Computed values

When a zirconium-for-scandium substitution in Rb2YScTe4 (#10) (in the growth that favours it most) is calculated with r²SCAN+rVV10 with HSE06 band edges, the formation energy with Fermi level at valence band top (charge +1) is -0.85 eV, the formation energy with Fermi level at valence band top (charge 0) is 0.30 eV and the formation energy with Fermi level at valence band top (charge -1) is 1.98 eV. When a silicon antisite on the copper site in monoclinic Cu2SiS3 (site 4a at 0 0.09 0, in the growth that favours it most) is calculated with r²SCAN with HSE06 band edges (remark: further charges may be stable), the formation energy with Fermi level at valence band top (charge +3) is 1.15 eV, the formation energy with Fermi level at valence band top (charge +2) is 1.55 eV, the formation energy with Fermi level at valence band top (charge +1) is 1.87 eV, the formation energy with Fermi level at valence band top (charge 0) is 3.32 eV and the formation energy with Fermi level at valence band top (charge -1) is 4.75 eV. When interstitial oxygen in CaBi2O4 (#12) (in the growth that favours it most) is calculated with r²SCAN with HSE06 band edges, the formation energy with Fermi level at valence band top (charge +2) is 0.17 eV, the formation energy with Fermi level at valence band top (charge +1) is 1.18 eV, the formation energy with Fermi level at valence band top (charge 0) is 1.65 eV, the formation energy with Fermi level at valence band top (charge -1) is 3.03 eV and the formation energy with Fermi level at valence band top (charge -2) is 4.52 eV. When a nickel-for-zinc substitution in ordered Hg0.5Zn0.5S (#115) (in the growth that favours it most) is calculated with r²SCAN with HSE06 band edges (remark: further charges may be stable), the formation energy with Fermi level at valence band top (charge +2) is 0.83 eV, the formation energy with Fermi level at valence band top (charge +1) is 0.04 eV, the formation energy with Fermi level at valence band top (charge 0) is 0.37 eV, the formation energy with Fermi level at valence band top (charge -1) is 2.03 eV and the formation energy with Fermi level at valence band top (charge -2) is 4.39 eV. When a fluorine-for-tellurium substitution in Ba2OTe (#129) (in the growth that favours it most) is calculated with r²SCAN+rVV10 with HSE06 band edges, the formation energy with Fermi level at valence band top (charge +1) is -1.42 eV, the formation energy with Fermi level at valence band top (charge 0) is 0.93 eV and the formation energy with Fermi level at valence band top (charge -1) is 3.84 eV. When a nitrogen-for-sulfur substitution in ZrS2 (#186) (site 2a at 0 0 0.12, in the growth that favours it most) is calculated with r²SCAN+rVV10 with HSE06 band edges (remark: further charges may be stable), the formation energy with Fermi level at valence band top (charge +1) is 2.08 eV and the formation energy with Fermi level at valence band top (charge -1) is 2.16 eV. When a vacant germanium site in eulytite-type Bi4Ge3O12 (in the growth that favours it most) is calculated with r²SCAN with HSE06 band edges, the formation energy with Fermi level at valence band top (charge -3) is 11.06 eV and the formation energy with Fermi level at valence band top (charge -4) is 12.30 eV. When As on Si's site in gamma-Ca2SiO4 (Pnma) (in the growth that favours it most) is calculated with r²SCAN with HSE06 band edges, the formation energy with Fermi level at valence band top (charge +1) is -2.90 eV, the formation energy with Fermi level at valence band top (charge 0) is 1.37 eV and the formation energy with Fermi level at valence band top (charge -1) is 4.85 eV. We ran r²SCAN with HSE06 band edges on interstitial calcium in wollastonite (CaSiO3) (#2) (in the growth that favours it most) (remark: further charges may be stable) and found that its formation energy with Fermi level at valence band top (charge +2) is -5.93 eV and its formation energy with Fermi level at valence band top (charge 0) is 5.68 eV. When interstitial Al in PKU-5 (Al4B6O15) (in the growth that favours it most) is calculated with r²SCAN with HSE06 band edges (remark: further charges may be stable), the formation energy with Fermi level at valence band top (charge +3) is -5.98 eV, the formation energy with Fermi level at valence band top (charge +2) is -2.55 eV, the formation energy with Fermi level at valence band top (charge +1) is 0.77 eV and the formation energy with Fermi level at valence band top (charge -2) is 17.57 eV. When a vacant oxygen site in Ag2CdO4 (#88) (in equilibrium with the phases into which the crystal would decompose) is calculated with r²SCAN with HSE06 band edges, the formation energy with Fermi level at valence band top (charge +2) is -0.49 eV, the formation energy with Fermi level at valence band top (charge +1) is 0.15 eV, the formation energy with Fermi level at valence band top (charge 0) is 1.26 eV, the formation energy with Fermi level at valence band top (charge -1) is 3.26 eV and the formation energy with Fermi level at valence band top (charge -2) is 6.05 eV. We ran r²SCAN with HSE06 band edges on interstitial fluorine in ZnPtF6 (#148) (in the growth that favours it most) (remark: further charges may be stable) and found that its formation energy with Fermi level at valence band top (charge 0) is 2.22 eV and its formation energy with Fermi level at valence band top (charge -1) is 4.68 eV. When a vacant indium site in YIn3S6 (#11) (site 2e at 0.6 0.25 0.17, in the growth that favours it most) is calculated with r²SCAN with HSE06 band edges (remark: further charges may be stable), the formation energy with Fermi level at valence band top (charge +1) is 0.61 eV, the formation energy with Fermi level at valence band top (charge 0) is 2.37 eV, the formation energy with Fermi level at valence band top (charge -1) is 2.68 eV and the formation energy with Fermi level at valence band top (charge -3) is 4.62 eV. We ran r²SCAN with HSE06 band edges on a zinc interstitial defect in monoclinic ZrO2 (#14) (in the growth that favours it most) (remark: further charges may be stable) and found that its formation energy with Fermi level at valence band top (charge +2) is -3.74 eV, its formation energy with Fermi level at valence band top (charge +1) is 0.65 eV and its formation energy with Fermi level at valence band top (charge 0) is 4.44 eV. When a vacant silver site in Ag3Cu3P2S8 (#1) (site 1a at 0 0 0, in the growth that favours it most) is calculated with r²SCAN with HSE06 band edges, the formation energy with Fermi level at valence band top (charge 0) is 0.52 eV and the formation energy with Fermi level at valence band top (charge -1) is 0.65 eV. When a boron-for-silicon substitution in Al2SiO5 (#58) (in the growth that favours it most) is calculated with r²SCAN with HSE06 band edges, the formation energy with Fermi level at valence band top (charge +1) is 1.50 eV, the formation energy with Fermi level at valence band top (charge 0) is 1.51 eV and the formation energy with Fermi level at valence band top (charge -1) is 3.75 eV.